crystal & system & method & defect's deepest level, from the nearer band edge [eV] \\
\hline
rhombohedral LaAlO3 & point defect Mg(i) & r2SCAN, against HSE06's band edges & 1.11 \\